crystal & space group & case & functional & result \\
\hline
In2Ga3N3As2 & Cm & (010) facet, 3.6 Å film & r²SCAN & mean NN distance 2.008 Å; z_max − z_min of the slab's atomic positions 3.934 Å; shortest interatomic contact 1.843 Å \\
ordered Sr0.5Ca0.5F2 & P4/mmm & 3 + 3 superlattice & HSE & mass per unit volume 3.765 g/cm3; mean NN distance 2.435 Å; lattice parameter along the a axis 3.982 Å; lattice parameter c 17.00 Å; average nearest-neighbor distance around Ca (CN = 8) 2.404 Å; average nearest-neighbor distance around Sr (CN = 8) 2.484 Å \\
C12H38B4N2O6 & P-1 & - & r2SCAN+rVV10 & modulus of rigidity 5.5 GPa; Young's modulus E 14.3 GPa; lateral contraction ratio ν 0.29; mass per unit volume 1.19 g/cm3; K 11.1 GPa; universal anisotropy index (5G_V/G_R + K_V/K_R − 6) 0.83 \\
MgIr4B4 & P42/nmc & - & r²SCAN & spectral reflectance R(λ) at 450 nm 50 %; spectral reflectance R(λ) at 550 nm 50 %; spectral reflectance R(λ) at 633 nm 48 %; spectral reflectance R(λ) at 650 nm 48 % \\
CoVTe4 & Pmn21 & - & r2SCAN+rVV10 & D(E_F) with spin-orbit interaction 0.33 per eV per atom \\
CaTe2 & Pa-3 & oxygen-on-tellurium substitution, in the growth that favours it most & r2SCAN+rVV10 with HSE06 band edges & energy of formation for net charge 0 with the electron chemical potential at the VBM 1.57 eV; energy of formation for net charge -1 with the electron chemical potential at the VBM 2.86 eV; energy of formation for net charge -2 with the electron chemical potential at the VBM 4.16 eV \\
C22H22CoN8O6S2 & P-1 & - & r2SCAN+rVV10 & K_0 14 GPa \\
Cs2Na2Mg4Sb3As & I4mm & - & MVS & effective mass of electrons 0.28 m₀ \\
Sc3CuC4 & Immm & - & r²SCAN & elastic stiffness constant C11 273 GPa; elastic stiffness constant C12 103 GPa; elastic stiffness constant C13 107 GPa; elastic stiffness constant C22 364 GPa; elastic stiffness constant C23 51.2 GPa; elastic stiffness constant C33 313 GPa \\
Zr7Rh2Pt2 & Imm2 & - & r²SCAN & avg. Bader charge (Zr) 1.30 e; avg. Bader charge (Rh) -2.33 e; avg. Bader charge (Pt) -2.23 e \\
Rb2MnVS4 & Fddd & - & r2SCAN+rVV10 & computed direct gap E_g^dir 0.71 eV \\
SrMg5Ni2 & Immm & - & r²SCAN & real part of the relative permittivity at 633 nm -8.1; ε″(633 nm) 17 \\